DFT results

| compound | space group | functional | result |
|---|---|---|---|
| tetragonal IrNiMoHg | I4/mmm | SG4 | unit cell volume (Z = 4) 238.1 Å³; volume per atom 14.88 Å³ |
| orthorhombic Sn2ZnO5 | Cmcm | r²SCAN | unit cell volume 417.9 Å³; number of formula units Z 4; volume per atom 13.06 Å³ |
| tetragonal Ag3PS4 (silver tetrathiophosphate) | I-42m | r2SCAN+D4+SOC | unit cell volume 341.6 Å³; number of atoms in the cell 16; volume per atom 21.35 Å³ |
| CoCuSn6 | R-3 | LDA | unit cell volume (hexagonal axes) 529.8 Å³; number of formula units Z 3 |
| rhombohedral AlFe3N4 | R3m | MACE-MPA-0 (machine-learned potential) | unit cell volume (hexagonal axes, 24 atoms) 242.0 Å³ |
| monoclinic SnPbSSe | Cm | PET-OMat-S (machine-learned potential) | unit cell volume (Z = 4) 452.9 Å³ |
| trigonal In2AlN2P | P3m1 | r2SCAN-L | unit cell volume (Z = 1) 100.0 Å³ |
| tetragonal BPSe4 | I-4 | r²SCAN | unit cell volume 277.9 Å³; number of formula units Z 2 |